Calculated properties

Calculations on AgAl5Ti4 (space group P4/mmm) with r2SCAN+D3(BJ) yield a unit-cell volume of 157.8 Å³, a number of formula units Z of 1 and a volume per atom of 15.78 Å³.
With DFT (r2SCAN), we obtain for Co4GeNb5 (space group C2/m) a unit-cell volume of 300.8 Å³ and a number of atoms in the cell of 20.
With hybrid DFT (HSE06), we obtain for Cd3HgS4 (space group Amm2) a unit-cell volume of 410.9 Å³, a number of formula units Z of 2 and a volume per atom of 25.68 Å³.
With hybrid DFT (HSE06), we obtain for Ca3MoO5 (space group C2/m) a unit-cell volume of 957.6 Å³, a number of atoms in the cell of 72 and a volume per atom of 13.30 Å³.
With MACE-MPA-0 (machine-learned potential), we obtain for H2MgO5W (space group P-1) a unit-cell volume of 225.6 Å³ and a number of atoms in the cell of 18.
Calculations on C2MoTa (space group P-6m2) with AM05 yield a unit-cell volume of 42.60 Å³ and a number of atoms in the cell of 4.
With DFT-PBEsol, we obtain for O6Pb2SbV (space group Amm2) a unit-cell volume (20 atoms) of 258.1 Å³.
Calculations on BCo2 (space group I4/mmm) with hybrid DFT (HSE06) yield a unit-cell volume of 57.59 Å³ and a number of atoms in the cell of 6.
Calculations on BaF4Mg (space group Cmc21) with optB86b-vdW yield a unit-cell volume of 350.9 Å³ and a number of atoms in the cell of 24.
With HSEsol, we obtain for MnNi5Ga4 (space group P4/mmm) a unit-cell volume (10 atoms) of 118.2 Å³.
Calculations on NbTa3 (space group Cmmm) with DFT (r2SCAN) yield a unit-cell volume of 144.8 Å³ and a number of formula units Z of 2.
With r2SCAN+rVV10, we obtain for AuRuF7 (space group P21/c) a unit-cell volume of 513.7 Å³ and a number of formula units Z of 4.